Computed values

Compound & Symmetry & Theory & Remark & Result \\
\hline
NbRu$_2$PbO$_6$ & #123 & rVV10 & doubtful & total magnetization 0.5 μB per formula unit \\
NiCoPCl & #156 & DFT-LDA & another spin order may be lower & magnetic moment 1.92 μB per formula unit \\